compound; symmetry; case; functional; remark; result
stannite Cu₂CdSiTe₄ (101) surface; -; a half-occupied layer of Cd termination above Te, from the bulk band edges; HSE06; -; surface electron affinity 3.90 eV
SrMgAg2; R-3m; -; r2SCAN; -; energy of formation -0.23 eV per atom
CrHf15N8; Imm2; -; r2SCAN; -; "density 13.00 g/cm³; energy above competing phases 90 meV/atom; cohesive energy 6.98 eV/atom; states at Fermi level 0.39 per eV per atom"
OsNbO4; I41/a; -; r2SCAN; -; volume 11.2 Å³ per atom
HfS₃(001) (P2₁/m) with a Zr₃AlN(021) (Cmcm) overlayer; -; -; r2SCAN+rVV10 with HSE06 band edges; this method failed a lab check: a barrier's change between two metals on one substrate; "electron barrier 0.01 eV; hole barrier 1.93 eV"
LaMo3(BO3)4; R32; -; r2SCAN+U and HSE06; -; "elastic constant (C11) 301 GPa; elastic constant (C12) 157 GPa; elastic constant (C13) 128 GPa; elastic constant (C33) 167 GPa; elastic constant (C44) 48.7 GPa; elastic constant (C14) 42.2 GPa"
rhombohedral Ba₂MgCu; R3m; in the unit cell of Ba₂MgPd; SCAN; -; "density of states within about 0.2 eV of the Fermi level 0.847 states/eV per atom; mean Fermi velocity 3.706 10⁵ m/s"
monoclinic Cu₂HgSiSTe₃; Cm; substitutional Bi impurity at the Hg site (BiHg), 1 in every 4 substituted; r2SCAN; doubtful; substitution energy 0.94 eV
orthorhombic Sr₂Bi₂O₇; Imma; substitutional Sn impurity at the Bi site (SnBi), crystallographic site 4d, (x, y, z) = (0.25, 0.25, 0.75); r2SCAN with HSE06 band edges; -; "transition level above valence band (+1/0) 0.63 eV; transition level below conduction band (+1/0) 1.04 eV; transition level above valence band (0/-1) 0.67 eV; transition level below conduction band (0/-1) 1.00 eV"
hexagonal Zr₂Co₃Sn; P6₃/mmc; -; r2SCAN; -; "electrons per atom (filled shells, Zr 4d) 3.2; band centre from the Fermi level (filled shells, Zr 4d) -2.24 eV; electrons per atom (filled shells, Co 3d) 7.7; band centre from the Fermi level (filled shells, Co 3d) -2.72 eV; electrons per atom (filled shells, Sn 5s) 1.3; band centre from the Fermi level (filled shells, Sn 5s) -8.67 eV"
monoclinic La₃Zn₄Si₂; C2/m; -; r2SCAN; -; "interband ε2 (0.5 eV) 54; interband ε2 (0.75 eV) 32; interband ε2 (1 eV) 26; interband ε2 (1.25 eV) 18; interband ε2 (1.5 eV) 19; interband ε2 (2 eV) 18"
tetragonal zinc orthosilicate; I4̄2d; native O interstitial (Oᵢ); r2SCAN with HSE06 band edges; further charges may be stable; "transition level above valence band (+1/0) 1.38 eV; transition level below conduction band (+1/0) 3.36 eV; transition level above valence band (0/-2) 3.23 eV; transition level below conduction band (0/-2) 1.50 eV"